First-principles data

Al5 Co1 Ti1 (P4/mmm, no. 123) was studied in PET-OMat-S (machine-learned potential), where its heat of formation equals -0.4 eV per atom.
Ca3 Cl8 Li2 (Cmce, no. 64) was studied in r2SCAN+rVV10, where its heat of formation equals -2.6 eV per atom.
KI2 (I4/mmm) was studied in r2SCAN+rVV10, where its heat of formation equals -1.1 eV per atom.
Cd1 Co1 O8 Pu2 (Cmmm, no. 65) was studied in r2SCAN+U, where its heat of formation equals -2.3 eV per atom.
Sr2AgHfS5 (Cmc21) was studied in DFT (r2SCAN), where its heat of formation equals -1.6 eV per atom.
FeNi (I41/amd) was studied in DFT (r2SCAN), where its heat of formation equals -0.1 eV per atom.
Within r2SCAN+rVV10, Ag1 S6 Sb2 Ta1 (Pmc21, no. 26) is found to have a heat of formation of -0.5 eV per atom.
Within DFT (r2SCAN), Co2 Mg1 Pb1 (P4/mmm, no. 123) is found to have a heat of formation of 0.4 eV per atom.